Within r2SCAN+U, Li₃CoGa₃O₈ (R3̄m) is found to have an electron effective mass in the ab plane of 14 m0 and an electron effective mass along [001] of 25 m0.

Na₂SnGeO₄ (Pmn2₁) was studied in r²SCAN, where its electron effective mass along the b axis equals 0.51 m0, its electron mass parallel to the a-axis equals 0.65 m0 and its electron effective mass along [001] equals 1.1 m0.

Within r²SCAN, DyHoTm₂N₄ (P2/m) is found to have an electron effective mass at 2° from [101̄] of 0.20 m0 and a conduction-band effective mass normal to that direction of 0.19 m0.

Within r2SCAN+rVV10, ScInSnF6 (P3m1) is found to have an electron effective mass in the ab plane of 1.1 m0 and an electron effective mass along [001] of 1.1 m0.

Within r²SCAN, RbNdF₄ (Pnma) is found to have an electron effective mass along the b axis of 0.53 m0, an electron mass parallel to the a-axis of 0.64 m0 and an electron effective mass along [001] of 0.88 m0.

DyMoB4 (Pbam) was studied in r²SCAN, where its electron mass parallel to the a-axis equals 0.44 m0, its electron effective mass along [001] equals 0.45 m0 and its electron effective mass along the b axis equals 0.91 m0.

Within r2SCAN+U+rVV10, CsGe₂VBr₈ (P3̄) is found to have an electron effective mass along [001] of 37 m0.

Cs₃ICl₂ (P3̄m1) was studied in r2SCAN+rVV10, where its electron effective mass in the ab plane equals 0.42 m0 and its electron effective mass along [001] equals 0.38 m0.

Within r²SCAN, Na₂Se₃ (Pnma) is found to have an electron mass parallel to the a-axis of 0.20 m0, an electron effective mass along [001] of 0.61 m0 and an electron effective mass along the b axis of 14 m0.

Within r2SCAN+U, SrMoF₅ (C2/c) is found to have an electron m* at 11° relative to the a–b plane normal of 0.96 m0, an electron effective mass along the b axis of 25 m0 and an electron effective mass at 11° from the a axis of 36 m0.

Within r2SCAN+rVV10, C₂H₆AlCl₃Se (Pbcm) is found to have an electron effective mass along [001] of 1.0 m0, an electron mass parallel to the a-axis of 1.4 m0 and an electron effective mass along the b axis of 1.5 m0.

Within r2SCAN+rVV10, C₆H₁₄S₂Te (P1̄) is found to have a conduction-band effective mass at 2° to the b direction of 0.54 m0, an electron effective mass at 6° from the c axis of 3.6 m0 and a me* at 5° from the (100) plane normal of 9.0 m0.

Within r²SCAN, Ca₃Sm₂PuN₆ (C2/m) is found to have an electron effective mass along the b axis of 4.4 m0, an electron effective mass at 7° from [101̄] of 6.1 m0 and an electron effective mass at 7° from [101] of 14 m0.

Tl₃Pu₃HfS₈ (R3̄m) was studied in r2SCAN+rVV10, where its electron effective mass in the ab plane equals 5.6 m0.

Rb2NaGaI4 (P2/m) was studied in r2SCAN+rVV10, where its electron effective mass along the b axis equals 0.33 m0, its me* at 8° from the (100) plane normal equals 0.61 m0 and its electron effective mass at 8° from the c axis equals 2.4 m0.

K₂Zn(SeO₃)₂ (R3̄m) was studied in r²SCAN, where its electron effective mass in the ab plane equals 0.62 m0 and its electron effective mass along [001] equals 2.6 m0.

Within r2SCAN+rVV10, LaIn₂AlSe₆ (C2/c) is found to have an electron effective mass at 12° from [101] of 0.39 m0, an electron effective mass along the b axis of 0.58 m0 and an electron effective mass at 22° from [101̄] of 1.1 m0.

Cs₄GeBr₆ (R3̄c) was studied in r2SCAN+rVV10, where its electron effective mass in the ab plane equals 1.4 m0 and its electron effective mass along [001] equals 2.4 m0.

Within r2SCAN+U, CuNiV₄O₁₂ (C2) is found to have an electron effective mass along the b axis of 5.2 m0, an electron effective mass at 17° from the a axis of 12 m0 and an electron m* at 17° relative to the a–b plane normal of 14 m0.

WF6 (Pnma) was studied in r2SCAN+rVV10, where its electron effective mass along the b axis equals 16 m0, its electron effective mass along [001] equals 20 m0 and its electron mass parallel to the a-axis equals 24 m0.

Within r2SCAN+rVV10, YHBr₂ (R3m) is found to have an electron effective mass in the ab plane of 1.7 m0 and an electron effective mass along [001] of 0.88 m0.

Within r2SCAN+rVV10, C₁₂H₁₄CdN₄O₇S (Cc) is found to have an electron effective mass at 4° from the a axis of 6.0 m0 and an electron m* at 4° relative to the a–b plane normal of 42 m0.